Task: estimate the DFT-PBE result for Cs6EuTe4 (P-43m, No. 215).
Answer: cell volume V (Z = 1) 706.4 Å³

Task: estimate the DFT-r2SCAN result for Cu4Au3Al (Immm, No. 71).
Answer: cell volume V 225.4 Å³, number of atoms in the cell 16 and volume per atom 14.09 Å³

Q: What does rev-vdW-DF2 give for SrPbAsI (Pmm2, No. 25)?
A: The cell volume V is 189.3 Å³, the number of atoms in the cell is 4 and the volume per atom is 47.34 Å³.

Task: estimate the MACE-MPA-0 (machine-learned potential) result for Nb2FeNi9 (P4/mmm).
Answer: cell volume V 145.7 Å³ and number of atoms in the cell 12

Q: What does DFT-r2SCAN give for K3CuH4 (Pmmn, No. 59)?
A: The cell volume V (16 atoms) is 275.8 Å³.

Task: estimate the DFT-r2SCAN result for Cu2InGaO4 (P2/m, No. 10).
Answer: cell volume V (8 atoms) 97.95 Å³

Task: estimate the DFT-PBEsol result for Ru4Ni2Al3Ga3 (I4/mmm).
Answer: cell volume V 307.7 Å³ and number of formula units Z 2

Task: estimate the DFT-PBEsol result for IrMn2Al3 (P4/mmm, No. 123).
Answer: cell volume V 76.27 Å³ and number of atoms in the cell 6

Task: estimate the DFT-PBE result for SrCaCu2O4 (I-42m, No. 121).
Answer: cell volume V (16 atoms) 207.4 Å³

Task: estimate the DFT-PBEsol result for BaCaTi2O6 (P4/mmm, No. 123).
Answer: cell volume V 119.5 Å³ and number of formula units Z 1

Q: What does DFT-r2SCAN give for SrBeSbH (P3m1)?
A: The cell volume V is 76.80 Å³ and the number of atoms in the cell is 4.

Q: What does r²SCAN+D3(BJ) give for GaAlS3 (Cmc21, No. 36)?
A: The cell volume V is 389.3 Å³ and the number of atoms in the cell is 20.